Computed values

- Ge1 Ni2 Si1 (space group P2_1/m): PET-OMAD-S (machine-learned potential) volume of the unit cell 99.78 Å³, number of formula units Z 2
- Au4 Zr1 (space group Pnma): MACE-MPA-0 (machine-learned potential) volume of the conventional unit cell 369.6 Å³, number of atoms in the cell 20, volume per atom 18.48 Å³
- Cu1 Ni1 Rh1 Ru1 (space group Cmm2): DFT-HSE06 cell volume (8 atoms) 101.4 Å³
- Cd2 O1 Se1 (space group P-4m2): DFT-PBEsol unit cell volume (Z = 1) 85.84 Å³
- Cd2HgSe3 (space group P3m1): PET-OMat-S+D3(BJ) (machine-learned potential) unit cell volume 173.8 Å³, number of atoms in the cell 6
- Ba4In3Ga (space group Pmm2): DFT-r2SCAN unit cell volume 320.4 Å³, number of formula units Z 1, volume per atom 40.05 Å³
- Y3PdZn2 (space group P4/mmm): PET-OMat-S (machine-learned potential) cell volume 134.6 Å³, number of formula units Z 1
- Hg2Ga (space group P-62m): DFT-PBEsol unit cell volume 198.5 Å³, number of atoms in the cell 9, volume per atom 22.06 Å³
- rutile tantalum dioxide (space group P4_2/mnm): PET-OMat-S (machine-learned potential) unit-cell volume (6 atoms) 71.68 Å³, volume per atom 11.95 Å³
- rock salt scandium antimonide (space group Fm-3m): r2SCAN+D3(BJ)-ATM+SOC unit cell volume 200.4 Å³, number of atoms in the cell 8
- L21 Co2VSi: DFT-r2SCAN cell volume V 178.4 Å³, number of atoms in the cell 16
- La1 Ni1 O3 (space group R-3c): DFT-PBEsol cell volume V (hexagonal axes) 328.2 Å³, number of atoms in the cell 30
- Bi1 Sc1 Se2 (space group R-3m): r2SCAN+rVV10 volume of the conventional unit cell (hexagonal axes, Z = 3) 326.4 Å³
- HgAlInSe4 (space group C2): PET-OMAD-S (machine-learned potential) conventional cell volume 379.0 Å³, number of atoms in the cell 14
- ZrSe2 (space group P63mc): optB86b-vdW unit-cell volume 153.5 Å³, number of atoms in the cell 6, volume per atom 25.58 Å³
- Ba6 Bi2 I3 Sb1 (space group C2/m): r2SCAN+rVV10 volume of the conventional unit cell (24 atoms) 1099 Å³
- MgO (space group Fm-3m): DFT (LDA) unit cell volume (Z = 4) 72.19 Å³
- Al1 Mn6 Sn1 (space group P-6m2): DFT-PBE (remark: not the ground state) unit-cell volume 105.0 Å³, number of formula units Z 1
- Th6Pd5Ag3 (space group R3): DFT-r2SCAN unit-cell volume (hexagonal axes) 996.7 Å³, number of formula units Z 3
- O8 Sn1 Ti1 Zr2 (space group P2): DFT-r2SCAN volume of the unit cell (Z = 1) 141.5 Å³
- H1 Mo1 Zr1 (space group Amm2): PET-OMat-S (machine-learned potential) cell volume (Z = 2) 80.72 Å³, volume per atom 13.45 Å³
- CsZnAs (space group P63/mmc): HSEsol unit cell volume (Z = 2) 179.0 Å³
- Co1 Ni3 Ru4 (space group Imm2): DFT-r2SCAN unit cell volume (16 atoms) 195.3 Å³, volume per atom 12.21 Å³
- Si2N2O (space group Cmc21): PET-OMAD-S (machine-learned potential) unit-cell volume 239.9 Å³, number of atoms in the cell 20
- Ge2 Ir1 La1 Zn1 (space group P4/nmm): DFT-r2SCAN conventional cell volume (Z = 2) 194.8 Å³
- kotulskite (palladium monotelluride): DFT-r2SCAN unit cell volume 86.92 Å³, number of formula units Z 2
- Nb3 Ru1 (space group Fm-3m): PET-OMAD-S (machine-learned potential) conventional cell volume 260.2 Å³, number of atoms in the cell 16
- technetium tribromide (TcBr3) (space group P6_3/mcm): r2SCAN+rVV10 unit-cell volume (8 atoms) 221.4 Å³
- Bi1 Br1 Ca4 Te2 (space group I4/mmm): MACE-MPA-0 (machine-learned potential) unit cell volume (Z = 2) 526.4 Å³
- Ge2 Ni3 Pd1 (space group P4mm): DFT-PBEsol unit cell volume 76.22 Å³, number of atoms in the cell 6
- thortveitite-type scandium disilicate: MACE-MPA-0 (machine-learned potential) unit cell volume (22 atoms) 261.1 Å³, volume per atom 11.87 Å³
- Li2BaSr(PO4)2 (space group P-3): DFT-r2SCAN unit cell volume 182.4 Å³, number of atoms in the cell 14, volume per atom 13.03 Å³